We ran r2SCAN + SOC on monoclinic Ag2 Mo2 O11 Se2 [C2/c] and found that its spin splitting ΔEVB is 0.00 meV, its linear spin-splitting coefficient for holes is 0.00 eV Å, its conduction band spin-splitting energy is 0.00 meV and its spin-splitting strength α in the conduction band is 0.00 eV Å. When CsGeAsCl6 [P312] is calculated with r2SCAN + SOC, the spin splitting ΔEVB is 8 meV, the conduction band spin-splitting energy is 7 meV and the spin-splitting strength α in the conduction band is 0.14 eV Å. We ran r2SCAN + SOC on Fr2PtCl6 [Fm-3m] and found that its spin splitting ΔEVB is 0.00 meV, its linear spin-splitting coefficient for holes is 0.00 eV Å, its conduction band spin-splitting energy is 0.00 meV and its spin-splitting strength α in the conduction band is 0.00 eV Å. We ran r2SCAN + SOC on monoclinic In3 S5 Tl1 [C2/m] and found that its spin splitting ΔEVB is 0.00 meV, its linear spin-splitting coefficient for holes is 0.00 eV Å, its conduction band spin-splitting energy is 0.00 meV and its spin-splitting strength α in the conduction band is 0.00 eV Å. When tetragonal Ba1 Na2 O1 Te1 [P4/mmm] is calculated with r2SCAN + SOC, the spin splitting ΔEVB is 0.00 meV, the linear spin-splitting coefficient for holes is 0.00 eV Å, the conduction band spin-splitting energy is 0.00 meV and the spin-splitting strength α in the conduction band is 0.00 eV Å. When orthorhombic Cs2 Cu1 S4 V1 [Fddd] is calculated with r2SCAN + SOC, the spin splitting ΔEVB is 0.00 meV, the linear spin-splitting coefficient for holes is 0.00 eV Å, the conduction band spin-splitting energy is 0.00 meV and the spin-splitting strength α in the conduction band is 0.00 eV Å. We ran r2SCAN + SOC on monoclinic Lu1 O7 P2 Rb1 [P2₁/c] and found that its spin splitting ΔEVB is 0.00 meV, its linear spin-splitting coefficient for holes is 0.00 eV Å, its conduction band spin-splitting energy is 0.00 meV and its spin-splitting strength α in the conduction band is 0.00 eV Å. When rhombohedral As1 In1 O3 [R3m] is calculated with r2SCAN + SOC, the spin splitting ΔEVB is 0.00 meV and the conduction band spin-splitting energy is 0.00 meV. When trigonal F6 Hg3 Se2 Zr1 [P3̄m1] is calculated with r2SCAN + SOC, the spin splitting ΔEVB is 0.00 meV, the linear spin-splitting coefficient for holes is 0.00 eV Å, the conduction band spin-splitting energy is 0.00 meV and the spin-splitting strength α in the conduction band is 0.00 eV Å. We ran r2SCAN + SOC on monoclinic B1 Na1 O3 Ra1 [C2/m] and found that its spin splitting ΔEVB is 0.00 meV, its linear spin-splitting coefficient for holes is 0.00 eV Å, its conduction band spin-splitting energy is 0.00 meV and its spin-splitting strength α in the conduction band is 0.00 eV Å. We ran r2SCAN + SOC on monoclinic Ba1 Ge1 S3 [P2₁/c] and found that its spin splitting ΔEVB is 0.00 meV, its linear spin-splitting coefficient for holes is 0.00 eV Å, its conduction band spin-splitting energy is 0.00 meV and its spin-splitting strength α in the conduction band is 0.00 eV Å. We ran r2SCAN + SOC on monoclinic Ca3 F1 P2 [C2/c] and found that its spin splitting ΔEVB is 0.00 meV, its linear spin-splitting coefficient for holes is 0.00 eV Å, its conduction band spin-splitting energy is 0.00 meV and its spin-splitting strength α in the conduction band is 0.00 eV Å. We ran r2SCAN + SOC on triclinic C₁₁H₂₀Cl₃GaN₂ [P1̄] and found that its spin splitting ΔEVB is 0.00 meV, its linear spin-splitting coefficient for holes is 0.00 eV Å, its conduction band spin-splitting energy is 0.00 meV and its spin-splitting strength α in the conduction band is 0.00 eV Å. When rhombohedral Br8 Cs1 K4 Rb3 [R3̄m] is calculated with r2SCAN + SOC, the spin splitting ΔEVB is 0.00 meV, the linear spin-splitting coefficient for holes is 0.00 eV Å, the conduction band spin-splitting energy is 0.00 meV and the spin-splitting strength α in the conduction band is 0.00 eV Å. When monoclinic K1 O5 V1 Zr1 [C2/c] is calculated with r2SCAN + SOC, the spin splitting ΔEVB is 0.00 meV, the linear spin-splitting coefficient for holes is 0.00 eV Å, the conduction band spin-splitting energy is 0.00 meV and the spin-splitting strength α in the conduction band is 0.00 eV Å. When orthorhombic Au1 Br3 Rb4 [Cmmm] is calculated with r2SCAN + SOC, the spin splitting ΔEVB is 0.00 meV, the linear spin-splitting coefficient for holes is 0.00 eV Å, the conduction band spin-splitting energy is 0.00 meV and the spin-splitting strength α in the conduction band is 0.00 eV Å. When rhombohedral C₈H₂₄As₆BiN₂RbS₁₂ [R3̄] is calculated with r2SCAN + SOC, the spin splitting ΔEVB is 0.00 meV, the linear spin-splitting coefficient for holes is 0.00 eV Å, the conduction band spin-splitting energy is 0.00 meV and the spin-splitting strength α in the conduction band is 0.00 eV Å. When triclinic Ag1 Al1 Br1 Cl3 [P1] is calculated with r2SCAN + SOC, the spin splitting ΔEVB is 7 meV, the linear spin-splitting coefficient for holes is 0.11 eV Å and the conduction band spin-splitting energy is 0.00 meV. When orthorhombic O6 Ra1 Te2 [Cmcm] is calculated with r2SCAN + SOC, the spin splitting ΔEVB is 0.00 meV, the linear spin-splitting coefficient for holes is 0.00 eV Å, the conduction band spin-splitting energy is 0.00 meV and the spin-splitting strength α in the conduction band is 0.00 eV Å. When paratellurite (TeO₂) is calculated with r2SCAN + SOC, the spin splitting ΔEVB is 1 meV and the conduction band spin-splitting energy is 53 meV. When monoclinic C₉H₁₂N₂O [P2₁] is calculated with r2SCAN + SOC, the spin splitting ΔEVB is 0.00 meV and the conduction band spin-splitting energy is 0.00 meV. When rhombohedral Cd1 F3 Rb1 [R3̄c] is calculated with r2SCAN + SOC, the spin splitting ΔEVB is 0.00 meV, the linear spin-splitting coefficient for holes is 0.00 eV Å, the conduction band spin-splitting energy is 0.00 meV and the spin-splitting strength α in the conduction band is 0.00 eV Å. We ran r2SCAN + SOC on monoclinic C₁₂H₁₇IO₃ [P2₁] and found that its spin splitting ΔEVB is 12 meV, its linear spin-splitting coefficient for holes is 0.12 eV Å and its conduction band spin-splitting energy is 0.00 meV. We ran r2SCAN + SOC on TlLuBeS3 [Cmcm] and found that its spin splitting ΔEVB is 0.00 meV, its linear spin-splitting coefficient for holes is 0.00 eV Å, its conduction band spin-splitting energy is 0.00 meV and its spin-splitting strength α in the conduction band is 0.00 eV Å. When Na2InAlF6 [R3] is calculated with r2SCAN + SOC, the spin splitting ΔEVB is 3 meV, the conduction band spin-splitting energy is 0.00 meV and the spin-splitting strength α in the conduction band is 0.07 eV Å. We ran r2SCAN + SOC on tetragonal Ag1 N2 P1 [I4̄2d] and found that its spin splitting ΔEVB is 110 meV and its conduction band spin-splitting energy is 0.00 meV. When monoclinic C₁₀H₁₂N₆O [C2/c] is calculated with r2SCAN + SOC, the spin splitting ΔEVB is 0.00 meV, the linear spin-splitting coefficient for holes is 0.00 eV Å, the conduction band spin-splitting energy is 0.00 meV and the spin-splitting strength α in the conduction band is 0.00 eV Å. When tetragonal Br4 Hg1 Na4 [I4/m] is calculated with r2SCAN + SOC, the spin splitting ΔEVB is 0.00 meV, the linear spin-splitting coefficient for holes is 0.00 eV Å, the conduction band spin-splitting energy is 0.00 meV and the spin-splitting strength α in the conduction band is 0.00 eV Å. When monoclinic Ag2 Cs2 S2 Se2 Zr1 [C2] is calculated with r2SCAN + SOC, the spin splitting ΔEVB is 20 meV, the conduction band spin-splitting energy is 0.00 meV and the spin-splitting strength α in the conduction band is 0.11 eV Å. When rhombohedral Rb3 S8 Sn1 Y3 [R3̄m] is calculated with r2SCAN + SOC, the spin splitting ΔEVB is 0.00 meV, the linear spin-splitting coefficient for holes is 0.00 eV Å, the conduction band spin-splitting energy is 0.00 meV and the spin-splitting strength α in the conduction band is 0.00 eV Å. When monoclinic C₇H₉BO₃ [P2₁/c] is calculated with r2SCAN + SOC, the spin splitting ΔEVB is 0.00 meV, the linear spin-splitting coefficient for holes is 0.00 eV Å, the conduction band spin-splitting energy is 0.00 meV and the spin-splitting strength α in the conduction band is 0.00 eV Å. We ran r2SCAN + SOC on trigonal Ca1 Cd1 Cl2 H2 O2 [P3m1] and found that its spin splitting ΔEVB is 18 meV and its conduction band spin-splitting energy is 0.00 meV.